DFT results

Y2RuZn2 (space group Immm) by r2SCAN (remark: elastically unstable) → crystal density 6.75 g/cm3
SrCaZnSb2 (space group Cmc21) by r2SCAN+rVV10 → m_h* along c 0.15 m_0, effective hole mass parallel to b 0.79 m_0, effective mass of holes in the a direction 0.80 m_0
InSe₃ (space group No. 1) by r2SCAN+rVV10 shifted to the HSE06 gap → calculated E_onset − E_g 0.11 eV, direct absorption onset at α = 10 μm⁻¹ 2.38 eV, optical absorption coefficient for vertical transitions at a wavelength of 589 nm 4.2 per μm, ideal PCE at 0.5 μm absorber thickness (direct transitions only) 24.0 %
As₂CaNi₂Y (space group No. 164), Na atom occupying a Ca lattice site (NaCa), sublattice concentration 1/4 by r2SCAN → density of states within about 0.4 eV of the Fermi energy 0.534 states/eV per atom